DFT results

Calculations on C15 ZrV2 (Fd-3m, No. 227) with RPBE yield a unit cell volume of 407.0 Å³ and a number of formula units Z of 8.
Calculations on zinc-blende cadmium(II) selenide (F-43m, No. 216) with PET-OMat-S (machine-learned potential) yield a volume of the unit cell (8 atoms) of 239.2 Å³.
With optB86b-vdW, we obtain for InC2N3 (Pm, No. 6) a cell volume of 99.54 Å³ and a number of atoms in the cell of 6.
With r²SCAN, we obtain for Zr2NiGa3 (Cm) a cell volume V of 199.0 Å³ and a number of atoms in the cell of 12.
With r²SCAN, we obtain for LaTa2Ru3 (P6/mmm, No. 191) a cell volume V (Z = 1) of 115.4 Å³.
Calculations on Li3PO4 (Pnma) with r²SCAN yield a conventional cell volume of 312.0 Å³ and a number of formula units Z of 4.
With r²SCAN, we obtain for rhombohedral Ba2BiSbO6 a unit cell volume (hexagonal axes, Z = 3) of 471.6 Å³.
With mBEEF, we obtain for Ca2SbPtN2 (Pmmm, No. 47) a unit-cell volume of 111.2 Å³ and a number of formula units Z of 1.
Calculations on KIrTe2 (R-3m, No. 166) with r2SCAN+rVV10 yield a cell volume V (hexagonal axes, Z = 3) of 332.2 Å³.
With r2SCAN+rVV10, we obtain for BaBe11As2P6 (I-4m2, No. 119) a volume of the unit cell (40 atoms) of 585.6 Å³ and a volume per atom of 14.64 Å³.
With MACE-MPA-0 (machine-learned potential), we obtain for cubic strontium zirconium trioxide (Pm-3m, No. 221) a volume of the conventional unit cell (5 atoms) of 73.90 Å³.
Calculations on ScSn2Ge (Cmcm, No. 63) with PET-MAD-S 1.6 (machine-learned potential) yield a unit cell volume (16 atoms) of 375.7 Å³.
Calculations on BaSrHfS4 (Cmcm) with SevenNet-0 (machine-learned potential) yield a cell volume V of 758.0 Å³ and a number of atoms in the cell of 28.
With GGA-PBE, we obtain for Mn3Ni2Ga7 (C2/c, No. 15) a cell volume V (Z = 4) of 727.7 Å³ and a volume per atom of 15.16 Å³.
Calculations on Cs3KAg2Sb2 (Pm, No. 6) with optB86b-vdW yield a conventional cell volume of 312.3 Å³ and a number of formula units Z of 1.
With PET-MAD-S 1.6 (machine-learned potential), we obtain for fcc iridium a unit-cell volume of 57.18 Å³, a number of atoms in the cell of 4 and a volume per atom of 14.29 Å³.